Computed values

We ran HSE06 hybrid DFT on a (100) film of SrZn2As2 (about 8 Å thick (on the ordered crystal's own axes)) and found that its theoretical bandgap energy is 0.43 eV.

We ran MACE-MPA-0+D3(BJ) (machine-learned potential) on Cs2SrMg2S4 (C2/m) (-1.6% biaxial strain in the (001) plane) (remark: without LO-TO splitting) and found that its highest-frequency Γ mode without LO–TO splitting is 365 cm-1.

When an Y dopant on a Ce site in ceria (CeO₂) (Δμ at the growth limit of lowest defect ΔHf) is calculated with r2SCAN with HSE06 band edges (remark: further charges may be stable), the formation energy in the +2 charge state with the Fermi level at the valence band maximum is -0.47 eV, the formation energy in the +1 charge state with the Fermi level at the valence band maximum is 0.37 eV and the formation energy in the -1 charge state with the Fermi level at the valence band maximum is 2.16 eV.

We ran r2SCAN+rVV10 on Tl₄UPu₃Te₈ (R-3m) and found that its E_hull is 0.0 meV per atom, its cohesive energy Ec is 3.91 eV per atom and its calculated density is 8.20 g cm⁻³.

When Ge₇Sb (R3m) is calculated with HSE06 hybrid DFT (remark: doubtful), the theoretical bandgap energy is 0.00 eV.

When Ag₂Ga₂SeS₃ (C2) is calculated with r2SCAN+SOC, the SOC-induced valence-band spin splitting is 4 meV, the linear spin-splitting coefficient for holes is 0.13 eV Å, the conduction-band spin splitting is 0.00 meV and the coefficient α of the linear-in-k spin splitting in the conduction band is 0.11 eV Å.

We ran r2SCAN with HSE06 band edges on Mg on In's site in In3GaN4 (Cm) (site 2a at 0 0 0) and found that its (0/−1) CTL above the VBM is 0.06 eV and its (0/−1) CTL below the CBM is 0.95 eV.

We ran r2SCAN meta-GGA on Ag₈Ga₂Sn (Imm2) and found that its number of electrons in occupied 5s states per Sn atom is 1.6, its band center ε_5s − EF of occupied Sn states is -7.52 eV, its number of electrons in occupied 5p states per Sn atom is 3.2 and its band center ε_5p − EF of occupied Sn states is -3.09 eV.